Sr2CoNbO6 (Fm-3m), temperature: 300 | self-consistent phonons (a learned potential corrected by r²SCAN+U, on DFT's structure as the potential relaxed it when warm) | S_vib at 300 K (SCPH, r2SCAN+U-corrected MLIP) 199 J/(mol K) | dynamical stabilization temperature from SCPH with an r2SCAN+U-corrected potential 0.0 K | anharmonicity score at 300 K, neglecting zero-point vibrations, from SCPH using a potential corrected to the r2SCAN+U level 0.16
BiFeO4 (I41md) | self-consistent phonons (a learned potential corrected by r²SCAN+U, on DFT's structure as the potential relaxed it when warm) | S_vib at 300 K (SCPH, r2SCAN+U-corrected MLIP) 120.6 J/(mol K) | vibrational free energy F_vib at 300 K from SCPH with an r2SCAN+U-corrected potential 34.8 meV/atom | SCPH crystal volume at T = 300 K (r2SCAN+U-corrected ML potential) 12.25 A^3/atom | anharmonicity score at 300 K from SCPH using a potential corrected to the r2SCAN+U level 0.23